Simulation summary

Calculations on tetragonal AsCe$_{2}$O$_{2}$ (space group I4/mmm, tetragonal) with DFT (PBEsol) yield a volume of the unit cell of 178.1 Å³, a number of formula units Z of 2 and a volume per atom of 17.81 Å³.
Calculations on hexagonal CdClHO (space group P6$_{3}$mc, hexagonal) with r²SCAN+rVV10 yield a volume of the unit cell of 117.8 Å³ and a number of formula units Z of 2.
With HSEsol, we obtain for rhombohedral In$_{2}$Mg$_{3}$O$_{6}$ (space group R3m, rhombohedral) a volume of the unit cell (hexagonal axes) of 410.9 Å³ and a number of formula units Z of 3.
Calculations on cubic AgMgSb (space group F-43m, cubic) with r2SCAN meta-GGA yield a volume of the unit cell (Z = 4) of 275.6 Å³.
With SevenNet-l3i5 (machine-learned potential), we obtain for epsilon-NNi$_{3}$ a volume of the unit cell of 78.64 Å³, a number of atoms in the cell of 8 and a volume per atom of 9.830 Å³.
Calculations on tetragonal LaO$_{2}$TeY (space group I4mm, tetragonal) with DFT-LDA yield a volume of the unit cell of 195.8 Å³, a number of atoms in the cell of 10 and a volume per atom of 19.58 Å³.
With OFR2, we obtain for hexagonal GaPd$_{3}$ (space group P6$_{3}$/mmc, hexagonal) a volume of the unit cell (Z = 2) of 115.3 Å³.
Calculations on monoclinic Ag$_{2}$BaO$_{4}$Zr (space group C2/m, monoclinic) with DFT (PBEsol) yield a volume of the unit cell of 285.4 Å³ and a number of formula units Z of 2.
Calculations on Ti3Te7 (space group P21/m) with r²SCAN+rVV10 yield a volume of the unit cell (Z = 6) of 1753 Å³.
Calculations on orthorhombic MgTe$_{2}$Zn (space group Pmn2$_{1}$, orthorhombic) with DFT (PBEsol) yield a volume of the unit cell of 244.7 Å³, a number of formula units Z of 2 and a volume per atom of 30.59 Å³.
Calculations on triclinic O$_{6}$SnSr$_{2}$W (space group P-1, triclinic) with r2SCAN meta-GGA yield a volume of the unit cell (20 atoms) of 308.8 Å³ and a volume per atom of 15.44 Å³.
Calculations on hexagonal H$_{6}$Rb$_{2}$Ti (space group P-6m2, hexagonal) with r2SCAN meta-GGA yield a volume of the unit cell (9 atoms) of 179.5 Å³.
With DFT-LDA, we obtain for HfMoN2 (space group P-3m1) a volume of the unit cell (4 atoms) of 41.75 Å³ and a volume per atom of 10.44 Å³.
Calculations on orthorhombic CrIr$_{6}$Mo$_{2}$Zn$_{3}$ (space group Cmmm, orthorhombic) with DFT (PBEsol) yield a volume of the unit cell (24 atoms) of 330.3 Å³ and a volume per atom of 13.76 Å³.
Calculations on monoclinic Al$_{4}$GaGeTi$_{2}$ (space group C2/m, monoclinic) with DFT (PBEsol) yield a volume of the unit cell of 246.4 Å³ and a number of formula units Z of 2.
Calculations on LiGdAg15Al7B8O32 (space group P1) with r2SCAN meta-GGA yield a volume of the unit cell (64 atoms) of 696.3 Å³.
Calculations on Li4IrAuIn2 (space group P-6m2) with r2SCAN meta-GGA yield a volume of the unit cell of 143.6 Å³ and a number of atoms in the cell of 8.
With r2SCAN meta-GGA, we obtain for hexagonal Fe$_{12}$P$_{7}$Zr$_{2}$ (space group P-6, hexagonal) a volume of the unit cell (21 atoms) of 246.3 Å³ and a volume per atom of 11.73 Å³.
Calculations on monoclinic Hf$_{3}$N$_{6}$Y$_{2}$ (space group C2/m, monoclinic) with r2SCAN meta-GGA yield a volume of the unit cell (Z = 2) of 303.2 Å³.
Calculations on tetragonal Cd$_{3}$MgO$_{6}$Sn$_{2}$ (space group P4mm, tetragonal) with rVV10 yield a volume of the unit cell (12 atoms) of 202.2 Å³.
Calculations on tetragonal AlAuSe$_{4}$Si (space group I-4, tetragonal) with r2SCAN meta-GGA yield a volume of the unit cell of 339.5 Å³ and a number of formula units Z of 2.
Calculations on TiSn2 (space group Fddd) with r2SCAN meta-GGA yield a volume of the unit cell of 1076 Å³ and a number of formula units Z of 16.
With DFT (PBE), we obtain for CuAu-ordered Ga2AsSb (space group P-4m2) a volume of the unit cell of 107.5 Å³, a number of formula units Z of 1 and a volume per atom of 26.87 Å³.
Calculations on WCrRuB2 (space group Pnnm) with DFT (PBE) yield a volume of the unit cell (20 atoms) of 208.0 Å³ and a volume per atom of 10.40 Å³.
Calculations on tetragonal S$_{2}$Ta (space group P4$_{2}$/mnm, tetragonal) with HSE06 hybrid DFT yield a volume of the unit cell of 119.9 Å³ and a number of formula units Z of 2.
With r²SCAN+D3(BJ), we obtain for monoclinic HfPtSe$_{8}$Sn$_{2}$ (space group P2/m, monoclinic) a volume of the unit cell of 303.2 Å³, a number of atoms in the cell of 12 and a volume per atom of 25.27 Å³.
Calculations on Cd2MgS3 (space group P63mc) with PET-OMat-S (machine-learned potential) yield a volume of the unit cell (12 atoms) of 301.6 Å³.
Calculations on cubic Mg$_{3}$NiO$_{4}$ (space group Pm-3m, cubic) with DFT (PBE) yield a volume of the unit cell (8 atoms) of 75.76 Å³.
Calculations on monoclinic Cd$_{5}$PbS$_{2}$Se$_{4}$ (space group Cm, monoclinic) with MACE-MPA-0 (machine-learned potential) yield a volume of the unit cell (Z = 2) of 729.1 Å³.
Calculations on hexagonal Ga$_{2}$LaNi$_{3}$ (space group P6/mmm, hexagonal) with r2SCAN meta-GGA yield a volume of the unit cell (18 atoms) of 279.4 Å³.
Calculations on tetragonal As$_{2}$TeZr$_{2}$ (space group P4/nmm, tetragonal) with r²SCAN+rVV10 yield a volume of the unit cell (Z = 4) of 447.0 Å³.
With r2SCAN meta-GGA, we obtain for cubic CoMnNiSb (space group F-43m, cubic) a volume of the unit cell of 222.4 Å³ and a number of atoms in the cell of 16.